Calculated properties

Task: estimate the r2SCAN meta-GGA result for Ni4In2N (space group I4/mmm).
Answer: E_hull 103 meV atom⁻¹, cohesive energy of the solid 4.09 eV/atom, density of states at the Fermi level 0.71 per eV per atom, band-structure Sommerfeld coefficient γ_band 11.69 mJ/(mol K²) and density 8.45 g/cc